Calculated properties

| Compound | Symmetry | Case | Functional | Result |
|---|---|---|---|---|
| SnS2O6F2 | P2_1/c | (0 0 1)-oriented surface, outermost layer O, subsurface O, S, F, O, F and Sn | r2SCAN+rVV10 | occupied surface-state energy referenced to the valence band top 0.17 eV; offset of the empty surface band minimum below the bulk CBM 0.30 eV; azimuthally averaged tensile surface stress 0.2 N/m |
| potassium pentachlorooxomolybdate(V) (K2MoOCl5) | Pnma | (0 0 1)-oriented surface, outermost layer Cl, subsurface OCl and Cl | r2SCAN+rVV10 | occupied surface-state energy referenced to the valence band top 0.23 eV; azimuthally averaged tensile surface stress 0.0 N/m |